{"compound": "Tl3MoF7", "space_group": "#8", "method": "r2SCAN+U", "Mo–F nearest-neighbor distance [Å]": 2.00, "Tl–F nearest-neighbor distance [Å]": 2.60}
{"compound": "abhurite (Sn21O6(OH)14Cl16)", "method": "DFT (r2SCAN)", "O–H nearest-neighbor distance [Å]": 0.97, "Sn–O nearest-neighbor distance [Å]": 2.12, "H–Cl nearest-neighbor distance [Å]": 2.31, "Sn–Cl nearest-neighbor distance [Å]": 2.54}
{"compound": "TlAlTe2", "space_group": "#12", "method": "r2SCAN+rVV10", "Al–Te nearest-neighbor distance [Å]": 2.63, "Tl–Te nearest-neighbor distance [Å]": 3.39}
{"compound": "BaY3Ru", "space_group": "#51", "method": "DFT (r2SCAN)", "Y–Ru nearest-neighbor distance [Å]": 2.71, "Ba–Y nearest-neighbor distance [Å]": 3.89}
{"compound": "Y3ZnIn2", "space_group": "#123", "method": "DFT (r2SCAN)", "Y–Zn nearest-neighbor distance [Å]": 3.09, "Y–In nearest-neighbor distance [Å]": 3.24}
{"compound": "CH6GeI3N3", "space_group": "#14", "method": "r2SCAN+rVV10", "N–H nearest-neighbor distance [Å]": 1.01, "C–N nearest-neighbor distance [Å]": 1.33, "Ge–I nearest-neighbor distance [Å]": 2.81, "H–I nearest-neighbor distance [Å]": 2.81}
{"compound": "Fe8SiO12", "space_group": "#11", "method": "r2SCAN+U", "Si–O nearest-neighbor distance [Å]": 1.64, "Fe–O nearest-neighbor distance [Å]": 1.87}
{"compound": "CsCuMn2Cl8", "space_group": "#147", "method": "r2SCAN+U+rVV10", "Mn–Cl nearest-neighbor distance [Å]": 2.29, "Cu–Cl nearest-neighbor distance [Å]": 2.37, "Cs–Cl nearest-neighbor distance [Å]": 3.63}